* Ni5Pt3 (#166): DFT (r2SCAN) (remark: the magnetic order is undecided) net moment per formula unit 5.17 μB
* Co3Ni5 (#10): DFT (r2SCAN) net moment per formula unit 9.16 μB
* iron platinum (#187): rVV10 (remark: another spin order may be lower) net moment per formula unit 3.12 μB
* Ba(BrO3)2·H2O (#9): r2SCAN+rVV10 net moment per formula unit 0.00 μB
* Co5Ir (#65): DFT (r2SCAN) net moment per formula unit 10.57 μB
* Ti2NS2I (#11): optB86b-vdW net moment per formula unit 0.00 μB
* BaNiZn (#129): r2SCAN+rVV10 net moment per formula unit 0.00 μB
* RbNiBr3 (P63/mmc): DFT (PBE) (remark: other calculations of this phase find no net moment) net moment per formula unit 2.0 μB
* spinel-like lithium cobalt oxide: PBE+U net moment per formula unit 0.00 μB
* BaCr2F8 (#97): DFT (r2SCAN) (remark: another spin order may be lower) net moment per formula unit 6.00 μB
* Th2NiP2 (#194): DFT (r2SCAN) net moment per formula unit 0.00 μB
* Ti2Ag2CoCuAl2 (#115): DFT-LDA net moment per formula unit 0.00 μB